Calculated properties

r²SCAN+U run on Sr2CoO4 in C2/m finished: charge-current spin polarization P_j = 100 %
r2SCAN run on BaBePuN3 in P21/m finished: charge-current spin polarization P_j = 100 %
r2SCAN run on Cs2Cu3ZnF12 in R-3m finished: charge-current spin polarization P_j = -64 %
r²SCAN+rVV10 run on CsCeSeF2 in Cmcm finished: charge-current spin polarization P_j = 100 %